DFT results

Nb3Au2 (I4/mmm) was studied in MACE-MPA-0 (machine-learned potential), where its min. optical phonon freq. at Γ (imag. as negative) equals 90.38 cm⁻¹. Within r2SCAN meta-GGA, Sc6GeTe3S2 (C2/m) is found to have a density of states at the Fermi energy of 0.49 per eV per atom. Within r2SCAN meta-GGA, Pd substituting for Co in MgY2CoC (P4/mmm) (1 in 6) is found to have an a-axis length of 5.075 Å, a c-axis lattice parameter of 3.712 Å, an average distance from the dopant site to its 2 nearest neighbors of 2.028 Å and a ΔV_atom/V_atom of 1.415 %. A dilute Se impurity in GaTi3N2 (P6_3/mmc) was studied in r2SCAN meta-GGA (remark: it replaces Ga; with a chemical potential of -0.75 eV for the replaced atom), where its ΔH_sol (elemental solute reference) equals -0.81 eV. Within HSE06 hybrid DFT, a F atom occupying a S lattice site in ordered CuAlTe0.5S1.5 (C2) (direct coordinates 0.25 0.28 0.74, Wyckoff symbol 4c) is found to have a (1+/1-) defect level above the top of the valence band of 1.74 eV and a (1+/1-) defect level below the bottom of the conduction band of 0.64 eV. InAl3N3Sb (P3m1) was studied in SevenNet-0 (machine-learned potential) (remark: doubtful: it includes the strain energy of another functional's geometry), where its E_form equals -0.87 eV per atom. Within r2SCAN with spin–orbit coupling, Ag2Se2O7 (P2_1/c) is found to have a valence-band spin splitting of 0.00 meV, a spin-splitting parameter α of the valence band of 0.00 eV Å, a conduction band spin-splitting energy of 0.00 meV and a conduction-band spin-splitting coefficient α of 0.00 eV Å. Within r2SCAN meta-GGA, MgWO4 (I41/amd) is found to have a first-neighbor distance r(W–O) of 1.78 Å and a first-neighbor distance r(Mg–O) of 2.03 Å. Na5GaGe2 (P21/m) was studied in HSE06 with spin–orbit coupling, where its intrinsic σ/τ at 300 K equals 0.0013 ×10¹⁸ per Ω m s, its intrinsic σ/τ at 600 K equals 0.14 ×10¹⁸ per Ω m s and its intrinsic σ/τ at 900 K equals 0.83 ×10¹⁸ per Ω m s. La4Bi2Te (I-42d) was studied in r2SCAN+rVV10, where its bulk elastic modulus equals 57 GPa. a Ta2GaC(0001)/lithium bromide (100) stack was studied in r2SCAN+rVV10, where its shortest film–substrate distance equals 2.78 Å and its interface dipole potential equals 2.13 eV. C32H26Mn2N4O10 (P-1) was studied in r2SCAN with spin–orbit coupling, where its spin-only magnetisation equals 0.17 T. ZrCoNiIn (F-43m) was studied in r2SCAN meta-GGA, where its In 5s electron count per atom (filled states) equals 1.2, its E_F-referenced center of mass of the occupied In 5s partial DOS equals -6.81 eV, its In 5p electron count per atom (filled states) equals 2.7 and its E_F-referenced center of mass of the occupied In 5p partial DOS equals -3.15 eV. NH2TeF5 (P2_1) was studied in r2SCAN+rVV10, where its N 2p electron count per atom (filled states) equals 4.3, its barycentre of the filled part of the N 2p band referenced to the valence band edge E_v equals -3.11 eV, its H 1s electron count per atom (filled states) equals 0.4, its barycentre of the filled part of the H 1s band referenced to the valence band edge E_v equals -5.69 eV, its Te 5s electron count per atom (filled states) equals 0.8 and its barycentre of the filled part of the Te 5s band referenced to the valence band edge E_v equals -10.61 eV. Within HSE06 hybrid DFT, LaSiP3 (Pna2_1) is found to have a calculated E_gap of 1.11 eV. Within r2SCAN meta-GGA, Sc4CuAl12 (Im-3m) is found to have a mean atomic volume of 17.0 Å^3/atom.